{"compound": "AsSeCl", "space_group": "P3m1", "method": "r2SCAN+D3(BJ)", "volume of the conventional unit cell [Å³]": 71.84, "number of formula units Z": 1}